Computed values

DFT-LDA predicts that Mg3Zr2N3 in I4/mmm has a volume of the conventional unit cell of 215.8 Å³ and a number of atoms in the cell of 16.
r2SCAN+rVV10 predicts that KAcS2 in R-3m has a cell volume V (hexagonal axes) of 368.2 Å³ and a number of atoms in the cell of 12.
r2SCAN meta-GGA predicts that NiCuZn5 in P4/mmm has a unit cell volume (7 atoms) of 96.46 Å³.
r2SCAN+U gives Ba2NiTaO6 in R-3m a cell volume (hexagonal axes) of 837.6 Å³, a number of atoms in the cell of 60 and a volume per atom of 13.96 Å³.
DFT (PBE) gives rock-salt NaI a unit cell volume (Z = 4) of 279.3 Å³.
r2SCAN meta-GGA gives Mg3Ti2TaN6 in C2/m a cell volume of 240.0 Å³ and a number of atoms in the cell of 24.
r2SCAN meta-GGA gives YZn2In in Pmma a volume of the conventional unit cell (Z = 2) of 161.5 Å³ and a volume per atom of 20.19 Å³.
BLYP+D3(BJ) gives wurtzite ZnO in P63mc a cell volume (4 atoms) of 48.49 Å³.
vdW-DF-C09 gives PSeS in C2/m a cell volume V of 505.0 Å³ and a number of formula units Z of 8.
DFT (PBE) gives Cu2HgHfS4 in I-42m a unit cell volume of 347.4 Å³, a number of atoms in the cell of 16 and a volume per atom of 21.71 Å³.
optB88-vdW gives In4PAs2Sb in P-4m2 a cell volume V of 242.1 Å³, a number of formula units Z of 1 and a volume per atom of 30.26 Å³.
SevenNet-l3i5 (machine-learned potential) gives Pb3HfTi2O9 in Pmm2 a cell volume V of 208.9 Å³ and a number of formula units Z of 1.